Computed values

When C₂₆H₁₆CuN₄O₄ (space group P1̄, triclinic) is calculated with r²SCAN+rVV10, the electron m* at 4° relative to [11̄0] is 9.0 m0.
When hafnium trisulfide (001)/tetragonal germanium dioxide (110) is calculated with r²SCAN+rVV10, the work per unit area to separate the interface into two free surfaces is 0.287 J m⁻², the shortest distance across the interface is 2.94 Å and the interfacial dipole is -0.106 eV.
We ran r2SCAN meta-GGA on Ga₃InMg₄ (space group P4/mmm, tetragonal) and found that its interband ε_2 at 3 eV is 14 and its interband ε_2 at 5 eV is 1.4.
We ran r²SCAN with spin–orbit coupling on p-type transport in GeHg₂P₄Si (space group I4̄, tetragonal) (remark: The undoped crystal's own electrons and holes change the coefficient by 10 μV/K or more up to 10¹⁸ per cm³ at 900 K, and the second set's often at heavier doping and lower temperature too. Those values hang on the gap, and on giving electrons and holes the same relaxation time. r2SCAN usually makes a gap too narrow. HSE06 gives these bands a gap of 1.43 eV) and found that its peak relaxation-time-normalized power factor at 300 K is 13 ×10¹⁰ W/(m K² s), its peak relaxation-time-normalized power factor at 600 K is 40 ×10¹⁰ W/(m K² s) and its peak relaxation-time-normalized power factor at 900 K is 66 ×10¹⁰ W/(m K² s).
We ran r2SCAN meta-GGA on CsBrF2 (space group R-3m) and found that its mean Bader charge on cesium atoms is 0.94 e, its mean Bader charge on bromine atoms is 0.39 e and its mean Bader charge on fluorine atoms is -0.66 e.
We ran revPBE on La5Ge3 (space group P63/mcm) and found that its cell volume per atom is 31 Å3/atom.
When DyInPt₄ (space group F4̄3m, cubic) is calculated with r2SCAN meta-GGA, the ratio of absorption cross-section to particle volume for a small sphere suspended in water at wavelengths of 400 to 700 nm is 12 μm²/μm³ and the ratio of absorption cross-section to particle volume for a small sphere suspended in water at wavelengths of 700 to 1350 nm is 4.6 μm²/μm³.
We ran r²SCAN+rVV10 on AsOBr (space group C2) and found that its K/G is 1.72, its longitudinal speed of sound is 2.50 km/s, its transverse sound velocity is 1.43 km/s, its mean acoustic wave velocity is 1.59 km/s, its Debye temperature θ_D is 165 K and its theoretical minimum κ_L is 0.36 W/m·K.
When BaYb2NiO5 (space group Immm) is calculated with r²SCAN+U, the maximum sphere-projected spin moment is 1.59 μB.
We ran r2SCAN meta-GGA on ScSe₅Y₄ (space group I4/mmm, tetragonal) and found that its reflectivity (450 nm) is 17 %, its reflectivity (550 nm) is 49 %, its reflectivity (633 nm) is 72 % and its reflectivity (650 nm) is 74 %.
When Ag₃Ca₂Pd (space group Cm, monoclinic) is calculated with r2SCAN meta-GGA, the ratio of absorption cross-section to particle volume for a small sphere suspended in water at wavelengths of 400 to 700 nm is 31 μm²/μm³ and the ratio of absorption cross-section to particle volume for a small sphere suspended in water at wavelengths of 700 to 1350 nm is 6.4 μm²/μm³.
When Au₅Co₂Fe₂Ni₃ (space group Cm, monoclinic) is calculated with HSE06 hybrid DFT (remark: doubtful: it includes the strain energy of another functional's geometry), the formation energy from the elements is 0.0 eV atom⁻¹.